Task: estimate the DFT-PBE result for AgNiP [No. 62].
Answer: volume of the conventional unit cell (12 atoms) 169.6 Å³

Q: What does r²SCANh give for Ra2HgWO6 [No. 148]?
A: The conventional cell volume (hexagonal axes) is 464.4 Å³ and the number of atoms in the cell is 30.

Task: estimate the DFT-PBE result for YAlO3 [No. 167].
Answer: volume of the conventional unit cell (hexagonal axes, Z = 6) 311.9 Å³

Q: What does DFT-r2SCAN give for HfZr2 [No. 191]?
A: The cell volume V (3 atoms) is 67.80 Å³ and the volume per atom is 22.60 Å³.

Task: estimate the SOGGA result for Sc2Co3In [P63/mmc].
Answer: unit-cell volume (Z = 2) 178.9 Å³ and volume per atom 14.91 Å³

Task: estimate the MACE-MPA-0 (machine-learned potential) result for TeSe3 [Cmmm].
Answer: unit cell volume (8 atoms) 204.6 Å³

Q: What does r²SCAN+U give for ZnB2O4 [No. 82]?
A: The volume of the unit cell is 116.1 Å³ and the number of formula units Z is 2.

Q: What does MACE-MPA-0 (machine-learned potential) give for PtIn2 [Fm-3m]?
A: The unit cell volume (Z = 4) is 271.9 Å³ and the volume per atom is 22.65 Å³.

Q: What does DFT-PBE give for PdPt3Ge4 [No. 6]?
A: The unit-cell volume (Z = 1) is 134.8 Å³.

Task: estimate the MACE-MPA-0 (machine-learned potential) result for MgGeO2 [No. 36] (remark: doubtful: it relaxed to a cell whose proportions differ from the given one's by over 8%).
Answer: unit cell volume 210.0 Å³, number of atoms in the cell 16 and volume per atom 13.12 Å³

Task: estimate the DFT-PBEsol result for ZnNbF6 [No. 71].
Answer: unit-cell volume (16 atoms) 253.7 Å³

Task: estimate the AM05 result for calcite-type ScBO3.
Answer: conventional cell volume (hexagonal axes) 299.5 Å³ and number of formula units Z 6